| crystal | symmetry | system | functional | remark | result |
|---|---|---|---|---|---|
| PtSSe | R-3m, No. 166 | - | rev-vdW-DF2 | - | electronic density of states near the Fermi level (within about 0.2 eV) 0.112 states/eV per atom |
| Bi6ZrO12 | R-3, No. 148 | - | r2SCAN | - | NN Zr–O separation 2.10 angstrom; NN Bi–O separation 2.16 angstrom |
| C8H8Cu3I3N6S | P-1, No. 2 | - | r2SCAN+rVV10 shifted to the HSE06 gap | - | absorption threshold for vertical transitions at α = 1 μm⁻¹ 3.38 eV; calculated offset of the absorption onset above the band gap 0.08 eV; absorption threshold for vertical transitions at α = 10 μm⁻¹ 4.37 eV; direct-transition absorption coefficient α(589 nm) 0.00 per μm; maximum theoretical PV efficiency for a 0.5-micrometer-thick absorber (direct absorption only) 1.7 % |
| Lu2Ta2O7 | Fd-3m, No. 227 | - | r2SCAN + spin-orbit coupling | The undoped crystal's own electrons and holes change the coefficient by 10 μV/K or more up to 10²⁰ per cm³ at 300 K, up to 10²¹ at 600 K and up to 10²¹ at 900 K, and the second set's often at heavier doping and lower temperature too. Those values hang on the overlap, and on giving electrons and holes the same relaxation time. r2SCAN can close a real gap. HSE06 gives these bands no gap | electrical conductivity per relaxation time σ/τ of the undoped material at room temperature 20 ×10¹⁸ per Ω m s; electrical conductivity per relaxation time σ/τ of the undoped material at 600 K 22 ×10¹⁸ per Ω m s; electrical conductivity per relaxation time σ/τ of the undoped material at 900 K 25 ×10¹⁸ per Ω m s |
| LaPt4Ga2Al | R-3m, No. 166 | - | r2SCAN | - | interband ε2 at 3 eV 8.2; interband ε2 at 5 eV 7.7 |
| Li4Ni3Co(PO4)4 | Pm, No. 6 | - | r2SCAN+U | - | mass per unit volume 3.85 g/cc; decomposition energy (negative if stable) 1 meV atom⁻¹ |
| AsSeCl | P3m1, No. 156 | under an applied pressure of 2 GPa | DSH | - | calculated smallest direct gap 1.692 eV |
| Mg3Pt2Au | P4/mmm, No. 123 | - | r2SCAN | - | plasma frequency ωp 6.7 eV; ⟨v_F²⟩^(1/2) 1.08 ×10⁶ m/s; total DOS at the Fermi level (both spins) 0.24 per eV per atom; Eliashberg coupling constant λ 0.22; transport e-ph coupling strength (λtr) 0.22; energy below which phonons contribute 50% of the transport coupling constant λtr 8.3 meV |
| Cs2NaV3F12 | R-3 | - | r2SCAN+U | - | V/N 16.4 Å3/atom |
| Ca2Ni3RhGa4 | P-4m2, No. 115 | - | r2SCAN | - | plasma frequency 4.38 eV; square root of the mean-square Fermi velocity 5.27 ×10⁵ m/s; electrical resistivity times electron MFP 14.4 ×10⁻¹⁶ Ω m²; minimum plasma frequency 3.73 eV; Drude plasma energy (maximum over directions) 4.67 eV; ρ0λ along the best axis 12.4 ×10⁻¹⁶ Ω m² |
| Sc3AsTe2 | C2/c, No. 15 | - | r2SCAN | - | interband ε2 at 3 eV 8.1; interband ε2 at 5 eV 9.5 |
| CuNi2IrO6 | R3, No. 146 | 600 K | r2SCAN+U | metallic, and in good metals electrons carry most of the heat; the lattice part leaves out scattering by electrons, so may be too high | κph 4.2 W/m·K; monoisotopic lattice thermal conductivity 4.2 W/m·K; phonon thermal conductivity κph in grains of size 100 nm 3.2 W/m·K; lattice contribution to the thermal diffusivity 1.1 mm²/s; isochoric volumetric heat capacity 3.86 MJ/(m³ K); mode-heat-capacity-weighted average anharmonic linewidth as a percentage of frequency 3.6 |